DFT results

- C21H12Cl2N2O3 (P-1): r2SCAN+rVV10 mean Bader basin volume (C) 9.6 Å³, mean Bader basin volume (H) 5.8 Å³, mean Bader basin volume (O) 17.5 Å³, mean Bader basin volume (N) 12.3 Å³, mean Bader basin volume (Cl) 30.8 Å³
- monoclinic CdNiPuO6 (cadmium nickel plutonium oxide) (C2/c, no. 15): r2SCAN+U mean Bader basin volume (Cd) 14.2 Å³, mean Bader basin volume (Ni) 7.7 Å³, mean Bader basin volume (Pu) 13.1 Å³, mean Bader basin volume (O) 13.0 Å³
- orthorhombic Cu5GaSi (copper gallium silicide) (Cmcm, no. 63): r²SCAN mean Bader basin volume (Cu) 12.1 Å³, mean Bader basin volume (Ga) 13.5 Å³, mean Bader basin volume (Si) 13.4 Å³
- monoclinic UAg2O2F4 (C2/m, no. 12): r²SCAN mean Bader basin volume (Ag) 18.4 Å³, mean Bader basin volume (U) 14.4 Å³, mean Bader basin volume (O) 13.1 Å³, mean Bader basin volume (F) 12.4 Å³
- trigonal LiMgScBr6 (lithium magnesium scandium bromide) (P-31c, no. 163): r2SCAN+rVV10 mean Bader basin volume (Li) 4.1 Å³, mean Bader basin volume (Mg) 5.8 Å³, mean Bader basin volume (Sc) 10.3 Å³, mean Bader basin volume (Br) 36.0 Å³
- triclinic AuSeO3 (P-1, no. 2): r2SCAN+rVV10 mean Bader basin volume (Au) 22.4 Å³, mean Bader basin volume (Se) 14.3 Å³, mean Bader basin volume (O) 13.1 Å³
- hexagonal Pd-Cd-Ga compound PdCd2Ga (P63/mmc, no. 194): r²SCAN mean Bader basin volume (Pd) 19.4 Å³, mean Bader basin volume (Cd) 18.9 Å³, mean Bader basin volume (Ga) 16.7 Å³
- cubic Fr2RbGdF6 (francium rubidium gadolinium fluoride) (Fm-3m, no. 225): r²SCAN mean Bader basin volume (Fr) 42.9 Å³, mean Bader basin volume (Rb) 24.2 Å³, mean Bader basin volume (Gd) 14.4 Å³, mean Bader basin volume (F) 18.3 Å³
- tetragonal Zr-Pd-Cu compound Zr2Pd2Cu (P4/mbm, no. 127): r²SCAN mean Bader basin volume (Zr) 14.3 Å³, mean Bader basin volume (Pd) 21.7 Å³, mean Bader basin volume (Cu) 18.5 Å³
- orthorhombic Sr-Pd-Al compound Sr2Pd9Al16 (Immm, no. 71): r²SCAN mean Bader basin volume (Sr) 18.2 Å³, mean Bader basin volume (Pd) 30.0 Å³, mean Bader basin volume (Al) 9.5 Å³
- tetragonal Nb-W-Mo compound Nb5WMo4 (P4/mmm, no. 123): r²SCAN mean Bader basin volume (Nb) 14.9 Å³, mean Bader basin volume (W) 19.4 Å³, mean Bader basin volume (Mo) 18.2 Å³
- cubic Mg-Pt-Ag-In compound MgPtAgIn (F-43m, no. 216): r²SCAN mean Bader basin volume (Mg) 5.7 Å³, mean Bader basin volume (Pt) 27.0 Å³, mean Bader basin volume (Ag) 20.1 Å³, mean Bader basin volume (In) 17.2 Å³
- orthorhombic YbLa3O4Se3 (Amm2, no. 38): r²SCAN mean Bader basin volume (La) 19.9 Å³, mean Bader basin volume (Yb) 13.9 Å³, mean Bader basin volume (O) 14.2 Å³, mean Bader basin volume (Se) 30.9 Å³
- Cs2Ge3I8 (C2/m): r2SCAN+rVV10 mean Bader basin volume (Cs) 40.2 Å³, mean Bader basin volume (Ge) 19.6 Å³, mean Bader basin volume (I) 49.6 Å³
- orthorhombic CuAg2GeS4 (Pmn21, no. 31): r²SCAN mean Bader basin volume (Ag) 21.0 Å³, mean Bader basin volume (Cu) 13.4 Å³, mean Bader basin volume (Ge) 13.3 Å³, mean Bader basin volume (S) 24.2 Å³
- tetragonal Cr-Ni-Zn compound CrNi5Zn4 (P4/mmm, no. 123): r²SCAN mean Bader basin volume (Cr) 10.8 Å³, mean Bader basin volume (Ni) 12.2 Å³, mean Bader basin volume (Zn) 11.1 Å³
- cubic Ra2ScPuO6 (radium scandium plutonium oxide) (Fm-3m, no. 225): r2SCAN+U mean Bader basin volume (Ra) 25.4 Å³, mean Bader basin volume (Sc) 8.5 Å³, mean Bader basin volume (Pu) 14.2 Å³, mean Bader basin volume (O) 13.9 Å³
- trigonal CaCu2F9 (calcium copper fluoride) (P321, no. 150): r²SCAN mean Bader basin volume (Ca) 12.3 Å³, mean Bader basin volume (Cu) 6.7 Å³, mean Bader basin volume (F) 13.8 Å³
- tetragonal Y-Ta-Pd compound Y3TaPd12 (P4/mmm, no. 123): r²SCAN mean Bader basin volume (Y) 13.2 Å³, mean Bader basin volume (Ta) 13.1 Å³, mean Bader basin volume (Pd) 17.8 Å³
- tetragonal PtBa2SbN (P4/mmm, no. 123): r2SCAN+rVV10 mean Bader basin volume (Ba) 26.5 Å³, mean Bader basin volume (Pt) 27.3 Å³, mean Bader basin volume (Sb) 43.1 Å³, mean Bader basin volume (N) 13.4 Å³
- trigonal SnCoTeO6 (P-31c, no. 163): r2SCAN+U mean Bader basin volume (Co) 10.0 Å³, mean Bader basin volume (Sn) 9.9 Å³, mean Bader basin volume (Te) 8.5 Å³, mean Bader basin volume (O) 12.8 Å³
- monoclinic Na5US5 (sodium uranium sulfide) (C2/m, no. 12): r²SCAN mean Bader basin volume (Na) 9.9 Å³, mean Bader basin volume (U) 18.6 Å³, mean Bader basin volume (S) 37.0 Å³
- monoclinic Y6Cu2N (yttrium copper nitride) (P21/c, no. 14): r²SCAN mean Bader basin volume (Y) 19.9 Å³, mean Bader basin volume (Cu) 36.1 Å³, mean Bader basin volume (N) 16.2 Å³
- tetragonal Rb3NpF8 (rubidium neptunium fluoride) (I4/mmm, no. 139): r2SCAN+U mean Bader basin volume (Rb) 25.4 Å³, mean Bader basin volume (Np) 14.2 Å³, mean Bader basin volume (F) 15.7 Å³
- FrGdMo2O8 (P2/c): r2SCAN+U mean Bader basin volume (Fr) 40.9 Å³, mean Bader basin volume (Gd) 14.0 Å³, mean Bader basin volume (Mo) 10.0 Å³, mean Bader basin volume (O) 15.9 Å³
- monoclinic Ca2RhTiO6 (calcium rhodium titanium oxide) (P21/c, no. 14): r²SCAN mean Bader basin volume (Ca) 11.2 Å³, mean Bader basin volume (Rh) 10.6 Å³, mean Bader basin volume (Ti) 6.7 Å³, mean Bader basin volume (O) 12.0 Å³
- C15H18N2O2 (P-1): r2SCAN+rVV10 mean Bader basin volume (C) 10.0 Å³, mean Bader basin volume (H) 5.9 Å³, mean Bader basin volume (O) 16.8 Å³, mean Bader basin volume (N) 15.4 Å³
- monoclinic V2CoGe (vanadium cobalt germanide) (P21/m, no. 11): r²SCAN mean Bader basin volume (V) 10.6 Å³, mean Bader basin volume (Co) 13.1 Å³, mean Bader basin volume (Ge) 16.5 Å³
- monoclinic KZnO2Cl3 (P21/c, no. 14): r2SCAN+rVV10 mean Bader basin volume (K) 21.3 Å³, mean Bader basin volume (Zn) 12.5 Å³, mean Bader basin volume (Cl) 34.8 Å³, mean Bader basin volume (O) 17.0 Å³
- monoclinic SbO2F (Cc, no. 9): r²SCAN mean Bader basin volume (Sb) 8.9 Å³, mean Bader basin volume (O) 14.2 Å³, mean Bader basin volume (F) 12.7 Å³
- monoclinic Ag-Zn-Ga compound Ag3ZnGa (C2/m, no. 12): r²SCAN mean Bader basin volume (Ag) 18.9 Å³, mean Bader basin volume (Zn) 13.7 Å³, mean Bader basin volume (Ga) 16.7 Å³
- hexagonal V5Si3: r²SCAN mean Bader basin volume (V) 10.8 Å³, mean Bader basin volume (Si) 16.9 Å³